r²SCAN+rVV10 gives Ba2Zn2Sb3 (C2/m) a 5p-projected electron count per Ba site in the occupied bands of 6.0, an E_F-referenced center of mass of the occupied Ba 5p partial DOS of -13.98 eV, a 3d-projected electron count per Zn site in the occupied bands of 10, an E_F-referenced center of mass of the occupied Zn 3d partial DOS of -7.62 eV, a 5s-projected electron count per Sb site in the occupied bands of 1.8 and an E_F-referenced center of mass of the occupied Sb 5s partial DOS of -9.36 eV.
PBEsol gives HfAl2F8 (C2/m) an aggregate shear-wave velocity V_S of 2.403 km s⁻¹ and an elastic Debye temperature θ_D of 334.5 K.
r2SCAN gives SrSn2Se3 (P-3m1) a calculated E_g of 0.6 eV.
PBEsol predicts that TiCrIrZn (F-43m) (-1% uniaxial strain along [001]) has a net spin moment of 0.7 Bohr magnetons per atom.